According to PET-OMat-S+D3(BJ) (machine-learned potential), HfSnPtSe6 (hafnium tin platinum selenide) (No. 146) (+2.4% biaxial strain parallel to (0001), zero out-of-plane strain) has an E(ε) − E(0) of 11.60 meV/atom and an average in-plane stress (tensile positive) of 3.054 GPa.
At the r2SCAN level, chalcopyrite ZnSiSb2 (+1% biaxial strain parallel to (100), zero out-of-plane strain) shows an E(ε) − E(0) of 2.200 meV/atom and an average in-plane stress (tensile positive) of 1.250 GPa.
At the PET-OMat-S (machine-learned potential) level, HfMnAu6 (C2/m) (+3.6% uniaxial strain along [010], other dimensions held) shows an E(ε) − E(0) of 10.95 meV/atom and an applied uniaxial stress (σ > 0 for tension) of 5.310 GPa.
At the LDA level, D03 Fe3Si ([001] axis strained by -2.4%, remaining dimensions unchanged) (remark: doubtful) shows an E(ε) − E(0) of 7.004 meV/atom.